We ran DFT (PBEsol) on Ca2Hf2S3O3 (space group Fmm2) and found that its unit cell volume is 694.9 Å³, its number of formula units Z is 4 and its volume per atom is 17.37 Å³.
We ran DFT (PBEsol) on triclinic Al6AsN2P2Sb (space group P1) and found that its unit cell volume is 212.9 Å³ and its number of formula units Z is 1.
When trigonal F6K2Ru (space group P-3m1) is calculated with CHGNet 0.3.0 (machine-learned potential), the unit-cell volume (Z = 1) is 140.2 Å³.
When tetragonal GdGe2PtZn (space group I-4m2) is calculated with DFT (PBEsol), the unit cell volume is 178.0 Å³ and the number of atoms in the cell is 10.
When hexagonal ordered Ta0.2Nb0.8C (space group P-6m2) is calculated with PET-OMat-S (machine-learned potential), the conventional cell volume is 117.2 Å³ and the number of atoms in the cell is 10.
When monoclinic LaPd2Y (space group Pm) is calculated with DFT (PBEsol), the unit-cell volume is 91.96 Å³, the number of formula units Z is 1 and the volume per atom is 22.99 Å³.
We ran DFT (PBEsol) on AgMgHBr2 (space group Pmmm) and found that its unit cell volume is 97.47 Å³ and its number of atoms in the cell is 5.
When Rb2PdF2I2 (space group Pmm2) is calculated with DFT (r2SCAN), the unit-cell volume is 219.9 Å³, the number of formula units Z is 1 and the volume per atom is 31.41 Å³.
We ran rSCAN on tetragonal AgAlGaLiS4 (space group I-4) and found that its unit cell volume (Z = 2) is 331.3 Å³.
When Li2PdAg (space group Fm-3m) is calculated with DFT (r2SCAN), the volume of the unit cell is 225.2 Å³, the number of formula units Z is 4 and the volume per atom is 14.07 Å³.
We ran DFT (r2SCAN) on trigonal C2Mo3Nb (space group P-3m1) and found that its volume of the unit cell (12 atoms) is 154.1 Å³ and its volume per atom is 12.84 Å³.
We ran DFT-LDA on tetragonal BaGeZn (space group P4/nmm) and found that its volume of the conventional unit cell is 147.6 Å³ and its number of atoms in the cell is 6.